DFT results

Crystal, Symmetry, Theory, Volume of the unit cell [Å³], Number of formula units Z
NaEuGa6, P4/mmm, MACE-MPA-0 (machine-learned potential), 164.4, 1